Simulation summary

C5H9N3S (#2) by r2SCAN+rVV10 → energy above the hull (EAH) 208 meV atom⁻¹, cohesive energy (E_coh) 4.33 eV per atom, D_calc 1.35 g/cm³